DFT results

At the r²SCAN level, Fe2Ni5Pt2 (space group C2/m) shows a mean atomic volume of 12.1 A^3/atom.

At the r²SCAN level, the Ta-Pt-Zn compound TaPt2Zn2 (space group Cmmm) shows a magnitude of e²qQ/h at the Zn site of 10.0 MHz and a frequency of the uppermost Zn NQR line of 2.87 MHz.

According to r²SCAN+rVV10, the sodium platinum aluminum oxide NaPtAlO4 (space group Imma) has a bulk modulus B of 154 GPa.

According to PBEsol, GaAlN2 (space group P4/mmm) (-1.5% uniaxial strain along [100]) has a static ε_r of 30.0.

At the HSE06 level, Ag2SCl6 (space group C2/m) shows a calculated lowest direct band-gap energy E_dir of 3.000 eV.

At the r²SCAN+rVV10 level, amorphous Al95Si5 oxynitride with 23% N (remark: a learned potential made the glass) shows a density of 3.097 g cm⁻³, a Young's modulus of elasticity of 173.240 GPa, a cation coordination number (mean) of 4.355, a bond length (mean) of 1.822 Å and an energy of formation from the elements of -2.727 eV atom⁻¹.

At the r²SCAN with spin–orbit coupling level, mobile holes (h⁺) in cryolite-type potassium hexafluoroyttrate (space group P2_1/c) (remark: The holes are so heavy that they may hop rather than move in bands, which the calculation assumes) shows a maximum power factor per unit relaxation time (PF/τ) at 300 K of 4.6 ×10¹⁰ W/(m K² s), a maximum power factor per unit relaxation time (PF/τ) at 600 K of 4.0 ×10¹⁰ W/(m K² s) and a maximum power factor per unit relaxation time (PF/τ) at 900 K of 3.8 ×10¹⁰ W/(m K² s).

At the r²SCAN+D3(BJ) level, Sn3S2Se2Te2 (space group P-3m1) (P3m1 order with 17% unlike pairs) shows a density of 5.665 g cm⁻³, an average nearest-neighbour interatomic distance of 2.723 Å, an a-axis length of 3.856 Å and a unit-cell edge length c of 37.94 Å.

At the r²SCAN level, a neutral vacant indium site (site 1 of 5) in Ba-Ag-In compound Ba2AgIn7 (space group P-4m2) (30-atom cell) shows a density of states N(E) averaged over approximately E_F ± 0.4 eV of 0.409 states/eV per atom.

According to PBEsol, Pb3Sn2S2Se3(11-20) (space group R3m) (4.2 Å film) has a calculated VBM–CBM gap of 1.33 eV.

At the r²SCAN+rVV10 with HSE06 band edges level, a rhombohedral AgInO2(01-12)/tetragonal CdZnTe2(001) [zincblende (100)] stack shows a valence band offset E_v(film) − E_v(substrate) of -1.62 eV and a conduction band offset E_c(film) − E_c(substrate) of -1.53 eV.

At the r²SCAN+rVV10 level, the lanthanum copper telluride LaCuTe2 (space group P2/m) shows an E_form of -1.13 eV atom⁻¹.

According to r²SCAN, the Ti-Ta-Ir compound Ti2TaIr3 (space group Pmma) has a worst-axis resistivity scaling figure of merit ρ_0 × λ of 14.8 ×10⁻¹⁶ Ω m².

According to r²SCAN, the Mn-Ni-Ir-Ga compound MnNiIrGa (space group I-4m2) (remark: metallic, and in good metals electrons carry most of the heat) has a Pugh's ductility index (B/G) of 2.46, a compressional wave velocity of 5.07 km/s, a S-wave velocity V_S of 2.60 km/s, a mean sound speed of 2.92 km/s, a Θ_D of 369 K and a κ_L,min of 1.0 W/m·K.

At the HSE06 level, Rb2ScIO6 (space group R-3m) shows a calculated VBM–CBM gap of 3.70 eV.

According to r²SCAN+rVV10, NaLa5Se8 (space group I-4) has a conduction-band effective mass of 0.77 mₑ.

At the r²SCAN+rVV10 level, lead titanate (space group C2/m) shows a m_e* along b of 3.5 mₑ, an electron mass 14° off the a-axis of 7.5 mₑ and an electron effective mass at 14° from the normal to the ab plane of 10 mₑ.

At the HSE06 level, Y2MgSe4 (space group I-42d) shows a calculated VBM–CBM gap of 2.58 eV.

At the r²SCAN+rVV10 level, cubic Cu3TaSe4(110) with a fluorite CaF2(110) overlayer shows an ideal work of separation (W_sep) of 0.612 J m⁻², a closest atomic contact across the interface of 1.90 Å and an interface dipole Δ of -0.712 eV.

According to r²SCAN, the (001) face of vanadium gallium carbide V8GaC4 (space group C2/m) (terminated by half a plane of Ga, with V beneath) has an E_vac − E_F of 4.12 eV.

According to r²SCAN, the Mg-Ti-Au compound MgTiAu2 (space group Fm-3m) has an interband ε_2 at 3 eV of 11 and an interband ε_2 at 5 eV of 9.3.

According to r²SCAN+U, the cerium titanium fluoride CeTiF6 (space group Immm) has a conduction-band effective mass of 10.00 mₑ.

At the mBEEF level, Hf3S5Te (space group P31m) shows a conduction-band effective mass of 0.60 mₑ.

According to r²SCAN+rVV10, L10 MnPt(110) with a tetragonal Sn(100) overlayer, coincidence cell 2 has an ideal work of separation (W_sep) of 2.41 J m⁻², a closest atomic contact across the interface of 2.75 Å and a work function of the film minus that of the substrate of -0.462 eV.

At the r²SCAN+rVV10 level, a neutral vacant selenium site in wurtz-stannite Cu2MgSiSe4 (Se-rich) shows a ΔE_f of 2.94 eV.

According to r²SCAN, NaLiSi2O5·2H2O (space group C2/c) has a centroid of the Na-projected phonon DOS of 176 cm^-1, a centroid of the Li-projected phonon DOS of 418 cm^-1, a centroid of the H-projected phonon DOS of 1707 cm^-1, a centroid of the Si-projected phonon DOS of 598 cm^-1 and a centroid of the O-projected phonon DOS of 467 cm^-1.

According to r²SCAN, the nickel platinum germanide Ni3PtGe4 (space group Pm) has an unscreened Drude ħω_p of 4.60 eV, a lowest bare plasma energy over all polarisations of 3.96 eV, a lowest plasmon frequency of 19.11 eV, a solar energy absorption of an opaque layer of 44 %, a luminous transmittance of a 10 nm thick film of 22 % and a hyperbolic spectral bandwidth Δ(ħω) of 0.00 eV.

According to r²SCAN with spin–orbit coupling, mobile holes (h⁺) in barium yttrium silver sulfide BaYAgS3 (space group Cmcm) has a maximum power factor per unit relaxation time (PF/τ) at 300 K of 9.1 ×10¹⁰ W/(m K² s), a maximum power factor per unit relaxation time (PF/τ) at 600 K of 24 ×10¹⁰ W/(m K² s) and a maximum power factor per unit relaxation time (PF/τ) at 900 K of 36 ×10¹⁰ W/(m K² s).

According to r²SCAN, the Ni-Pt compound Ni3Pt2 (space group I4/mmm) has a L* (CIELAB colour) of 86, a CIELAB a* (+ red, − green) of 2, a b* value of 2 and a CIE 1976 a,b chroma of 3.

At the r²SCAN level, KRuIO6 (space group P312) shows a magnitude of e²qQ/h at the Ru site of 163 MHz, a frequency of the uppermost Ru NQR line of 49.0 MHz, an electric field gradient V_zz at I of 7.21 ×10²¹ V/m², an EFG asymmetry (I) of 0.00, a magnitude of e²qQ/h at the I site of 120 MHz and a frequency of the uppermost I NQR line of 36.0 MHz.

At the r²SCAN level, the actinium silver fluoride AcAg2F6 (space group C2/m) shows an average QTAIM charge of Ag of 1.01 e, an average QTAIM charge of Ac of 2.53 e and an average QTAIM charge of F of -0.76 e.

According to r²SCAN+rVV10, the silver bismuth indium selenide AgBiIn4Se8 (space group R3m) has an interband ε_2 at 3 eV of 7.5 and an interband ε_2 at 5 eV of 9.6.